At the AMSET without the carriers' screening of phonons (r2SCAN's bands fitted to HSE06's, with spin-orbit coupling) level, Ga2SiTe (space group I-42d) (temperature: 600, bands: hse06, carriers: holes, doping: 19) shows a hole mobility at 600 K (AMSET) of 125 cm² V⁻¹ s⁻¹, a hole drift mobility along the second-best axis at T = 600 K from AMSET of 132 cm² V⁻¹ s⁻¹, a relative contribution of polar optical phonons to hole scattering in the pure crystal at 600 K of 88 %, a polar optical phonon scattering rate of holes in the pure crystal at 600 K of 31.4 per ps, an AMSET-calculated mobility at 600 K for a hole concentration of 10¹⁹ cm⁻³ of 89 cm² V⁻¹ s⁻¹ and a σ (p = 10¹⁹ cm⁻³, 600 K, AMSET) of 143 S/cm.

According to AMSET without the carriers' screening of phonons (r2SCAN's bands fitted to HSE06's, with spin-orbit coupling), AgBi5S8 (space group C2/m, #12) (temperature: 600, bands: hse06, carriers: holes, doping: 19) has a hole mobility at 600 K (AMSET) of 9 cm² V⁻¹ s⁻¹, a hole drift mobility along the second-best axis at T = 600 K from AMSET of 9 cm² V⁻¹ s⁻¹, a relative contribution of polar optical phonons to hole scattering in the pure crystal at 600 K of 94 %, a polar optical phonon scattering rate of holes in the pure crystal at 600 K of 263.3 per ps, an AMSET-calculated mobility at 600 K for a hole concentration of 10¹⁹ cm⁻³ of 9 cm² V⁻¹ s⁻¹ and a σ (p = 10¹⁹ cm⁻³, 600 K, AMSET) of 15 S/cm.

According to AMSET without the carriers' screening of phonons (r2SCAN's bands fitted to HSE06's, with spin-orbit coupling), CdSeS (space group P213) (temperature: 600, bands: hse06, carriers: holes, doping: 19) has a hole mobility at 600 K (AMSET) of 17 cm² V⁻¹ s⁻¹, a hole drift mobility along the second-best axis at T = 600 K from AMSET of 17 cm² V⁻¹ s⁻¹, a relative contribution of polar optical phonons to hole scattering in the pure crystal at 600 K of 98 %, a polar optical phonon scattering rate of holes in the pure crystal at 600 K of 191.9 per ps, an AMSET-calculated mobility at 600 K for a hole concentration of 10¹⁹ cm⁻³ of 16 cm² V⁻¹ s⁻¹ and a σ (p = 10¹⁹ cm⁻³, 600 K, AMSET) of 25 S/cm.

At the AMSET without the carriers' screening of phonons (r2SCAN's bands fitted to HSE06's, with spin-orbit coupling) level, Rb2TlGaSn4 (space group Cc, #9) (temperature: 600, bands: hse06, carriers: holes, doping: 19) shows a hole mobility at 600 K (AMSET) of 107 cm² V⁻¹ s⁻¹, a hole drift mobility along the second-best axis at T = 600 K from AMSET of 108 cm² V⁻¹ s⁻¹, a relative contribution of polar optical phonons to hole scattering in the pure crystal at 600 K of 81 %, a polar optical phonon scattering rate of holes in the pure crystal at 600 K of 21.1 per ps, an AMSET-calculated mobility at 600 K for a hole concentration of 10¹⁹ cm⁻³ of 82 cm² V⁻¹ s⁻¹ and a σ (p = 10¹⁹ cm⁻³, 600 K, AMSET) of 137 S/cm.

According to AMSET without the carriers' screening of phonons (r2SCAN's bands fitted to HSE06's, with spin-orbit coupling), ZrNF (space group P21/c) has a hole mobility at 600 K (AMSET) of 7 cm² V⁻¹ s⁻¹, an AMSET-calculated p-type power factor maximized over carrier concentration at 600 K of 15.2 μW/(cm K²), an AMSET thermopower at 600 K for 10¹⁹ cm⁻³ hole doping of 525 μV/K, a maximum p-type thermoelectric figure of merit at 600 K (assumed κL) of 0.68, a hole drift mobility along the second-best axis at T = 600 K from AMSET of 10 cm² V⁻¹ s⁻¹ and a polar optical phonon scattering rate of holes in the pure crystal at 600 K of 256.4 per ps.